DFT results

rhombohedral In2AgMg4Sr in R-3m was studied in DFT (r2SCAN), where its unscreened plasma frequency equals 3.99 eV, its √⟨v_F²⟩ equals 7.49 ×10⁵ m/s, its ρ0λ product equals 24.6 ×10⁻¹⁶ Ω m², its smallest intraband plasma frequency equals 3.79 eV, its largest intraband plasma frequency equals 4.08 eV and its ρ × λ (best axis) equals 23.4 ×10⁻¹⁶ Ω m².